orthorhombic NaY(BH4)4 (space group #63) was studied in r2SCAN meta-GGA (remark: has imaginary modes; without LO-TO splitting), where its highest zone-center phonon equals 2586 cm-1.